Computed values

Task: estimate the r2SCAN+U result for a (10-2)-oriented surface of SrAg2MnV2O8 (C2/c, No. 15) (top layer O, then O, O and V, from the bulk band edges).
Answer: surface EA 3.88 eV

Task: estimate the rVV10 result for an ultrathin sheet of Tl2O2ClBr (Pmm2, No. 25) (1L) (remark: doubtful).
Answer: surface EA 6.80 eV

Q: What does r2SCAN give for a (0001)-oriented surface of Sr2NBr (R-3m, No. 166) (top layer half a layer of Br, then Sr, from the bulk band edges)?
A: The surface EA is 2.99 eV.

Task: estimate the TASK result for an ultrathin sheet of Mo2SSeTe2 (remark: doubtful).
Answer: EA 3.66 eV

Q: What does HSE06 give for a (110)-oriented surface of Cs4KAu5 (P4/mmm, No. 123) (film 8.8 angstroms in thickness)?
A: The surface EA is 2.38 eV.

Task: estimate the r2SCAN result for the (11-20) surface of BiZn2SbO6 (R3) (ending in O over 2 O and BiZn2Sb, from the bulk band edges).
Answer: surface EA 3.92 eV

Q: What does PBEsol give for a K-for-Li substitution in a sheet of Li2PdI6 (1/8 substitution)?
A: The EA is 5.30 eV.

Task: estimate the r2SCAN+rVV10 result for a (01-18)-oriented surface of Sb2TeSe2 (R-3m, No. 166) (top layer Se, then Sb, from the bulk band edges).
Answer: surface EA 4.31 eV

Q: What does HSE06 give for the (001) surface of BaNd2PtO5 (P4/mbm) (ending in half a plane of O over BaPt, from the bulk band edges) (remark: 4f levels left out)?
A: The surface EA is 1.60 eV.

Task: estimate the HSE06 result for a (10-1)-oriented surface of Ba2Cu(OH)6 (P21/c, No. 14) (top layer H, then O, from the bulk band edges).
Answer: surface EA 1.07 eV

Task: estimate the r2SCAN+rVV10 result for a (01-1)-oriented surface of Sn2H3CPO3Cl2 (P-1, No. 2) (top layer SnH, then Cl, from the bulk band edges).
Answer: surface EA 2.30 eV

Task: estimate the r2SCAN result for a (11-26)-oriented surface of LiTaF6 (R-3, No. 148) (top layer F, then 2 F, from the bulk band edges).
Answer: surface EA 3.84 eV